## Ca2Au6Ge3 in No. 189
r2SCAN meta-GGA results
color coordinate L*: 81
CIE a*: -2
CIELAB b* (+ yellow, − blue): 9
C* value in CIELAB color space: 9

## Zr2GaSb3 in No. 115
r2SCAN meta-GGA results
color coordinate L*: 73
CIE a*: 0.00
CIELAB b* (+ yellow, − blue): -5
C* value in CIELAB color space: 5

## Hf8Pd3Ag in No. 123
r2SCAN meta-GGA results
color coordinate L*: 79
CIE a*: 1
CIELAB b* (+ yellow, − blue): 1
C* value in CIELAB color space: 2

## La3Cu4P4F2 in I4/mmm
r2SCAN meta-GGA results
color coordinate L*: 73
CIE a*: -3
CIELAB b* (+ yellow, − blue): 5
C* value in CIELAB color space: 6

## ZrRu3C in No. 221
r2SCAN meta-GGA results
color coordinate L*: 76
CIE a*: 1
CIELAB b* (+ yellow, − blue): -6
C* value in CIELAB color space: 7

## CaScZn2 in No. 123
r2SCAN meta-GGA results
color coordinate L*: 72
CIE a*: -3
CIELAB b* (+ yellow, − blue): -4
C* value in CIELAB color space: 5

## MoGa5 in No. 167
r2SCAN meta-GGA results
color coordinate L*: 78
CIE a*: 0.00
CIELAB b* (+ yellow, − blue): -2
C* value in CIELAB color space: 2

## La5Au4Zn in P4/mmm
r2SCAN meta-GGA results
color coordinate L*: 84
CIE a*: -7
CIELAB b* (+ yellow, − blue): 11
C* value in CIELAB color space: 13

## Sr2CuIn in No. 38
r2SCAN meta-GGA results
color coordinate L*: 78
CIE a*: -3
CIELAB b* (+ yellow, − blue): 4
C* value in CIELAB color space: 5

## LaCu5In7 in Imm2
r2SCAN meta-GGA results
color coordinate L*: 86
CIE a*: 1
CIELAB b* (+ yellow, − blue): 3
C* value in CIELAB color space: 3

## La2Pt6InB in R-3m
r2SCAN meta-GGA results
color coordinate L*: 77
CIE a*: 0.00
CIELAB b* (+ yellow, − blue): 5
C* value in CIELAB color space: 5

## Sb4Te3 in No. 166
r2SCAN+rVV10 results
color coordinate L*: 88
CIE a*: 1
CIELAB b* (+ yellow, − blue): -2
C* value in CIELAB color space: 3

## Y3ZrBi5 in P63/mcm
r2SCAN+rVV10 results
color coordinate L*: 80
CIE a*: -1
CIELAB b* (+ yellow, − blue): 4
C* value in CIELAB color space: 4

## Y4AlSi3 in No. 25
r2SCAN meta-GGA results
color coordinate L*: 71
CIE a*: 0.00
CIELAB b* (+ yellow, − blue): 0.00
C* value in CIELAB color space: 0.00

## Ca4MgRh in No. 15
r2SCAN meta-GGA results
color coordinate L*: 82
CIE a*: 2
CIELAB b* (+ yellow, − blue): 10
C* value in CIELAB color space: 10

## ZnGa4 in No. 114
r2SCAN meta-GGA results
color coordinate L*: 95
CIE a*: 0.00
CIELAB b* (+ yellow, − blue): 0.00
C* value in CIELAB color space: 0.00